{"compound": "paramontroseite VO2", "space_group": "Pnma", "method": "HSE", "conventional cell volume [Å³]": 128.8, "number of atoms in the cell": 12}
{"compound": "V2DyO6", "space_group": "P-31m", "method": "CHGNet 0.3.0 (machine-learned potential)", "conventional cell volume (9 atoms) [Å³]": 107.4, "volume per atom [Å³]": 11.93}
{"compound": "NiVHf2Si4", "space_group": "Pmm2", "method": "PET-OMat-S (machine-learned potential)", "remark": "doubtful: it relaxed to a cell whose proportions differ from the given one's by over 8%", "cell volume V [Å³]": 119.6, "number of atoms in the cell": 8}
{"compound": "LaNb7O19", "space_group": "P321", "method": "HSE", "unit cell volume [Å³]": 673.4, "number of formula units Z": 2}
{"compound": "BF2", "space_group": "Fm-3m", "method": "rev-vdW-DF2", "volume of the conventional unit cell [Å³]": 110.5, "number of formula units Z": 4, "volume per atom [Å³]": 9.206}
{"compound": "ZnLaLuSiO6", "space_group": "R3", "method": "GGA-PBEsol", "volume of the unit cell (hexagonal axes, Z = 3) [Å³]": 324.0}
{"compound": "Ir2GeSi2", "space_group": "I4/mmm", "method": "MACE-MPA-0 (machine-learned potential)", "unit cell volume [Å³]": 159.1, "number of formula units Z": 2}
{"compound": "MgTiAg4", "space_group": "Cmmm", "method": "GGA-PBEsol", "unit cell volume (12 atoms) [Å³]": 200.3, "volume per atom [Å³]": 16.69}